formula & symmetry & functional & remark & formation energy per atom [eV per atom] & measured \\
\hline
LiAuS$_{2}$ & C2/m & DFT-r2SCAN & - & -0.60 & - \\
WCl4 & Cmmm & DFT-r2SCAN & - & -0.97 & WCl4 (C2/m): formation enthalpy -443.1 kJ/mol (298 K) \\
LaFe2PN & Cmcm & DFT-r2SCAN & - & -0.91 & - \\
SrHg$_{3}$Ge & I4mm & DFT-r2SCAN & - & -0.32 & - \\
ScTeCl & Pmmn & DFT-r2SCAN & - & -1.85 & - \\
Sc$_{2}$VF$_{9}$ & Cmmm & r2SCAN+U & - & -3.90 & - \\
Ba$_{2}$SrSi & Pnma & DFT-r2SCAN & - & -0.27 & - \\
InVNAs & R3m & LAK & doubtful: it includes the strain energy of another functional's geometry & -0.18 & - \\
rutile ruthenia & - & SevenNet-l3i5 (machine-learned potential) & - & -0.99 & formation enthalpy -72.8 kcal/mol (298 K) \\
Ti$_{2}$CIn MAX phase & - & DFT-PBE & doubtful: it includes the strain energy of another functional's geometry & -0.71 & - \\
KNbV2O8 & Cmcm & r2SCAN+rVV10 & - & -2.65 & - \\
K$_{2}$BaW$_{2}$O$_{8}$ & R-3m & DFT-r2SCAN & - & -2.60 & - \\